{"formula": "ZnCd2O3", "sg": "Imm2", "xc": "PBE", "conventional cell volume (Z = 2) [Å³]": 182.4}
{"formula": "ThCa11C24", "sg": "C2/m", "xc": "r2SCANh", "conventional cell volume [Å³]": 2317, "number of formula units Z": 4, "volume per atom [Å³]": 16.09}
{"formula": "Sc2Te3", "sg": "Fddd", "xc": "HSE06", "conventional cell volume [Å³]": 2410, "number of atoms in the cell": 80, "volume per atom [Å³]": 30.12}
{"formula": "SnTiMg4O8", "sg": "P-1", "xc": "MACE-MPA-0 (machine-learned potential)", "conventional cell volume (Z = 1) [Å³]": 176.4}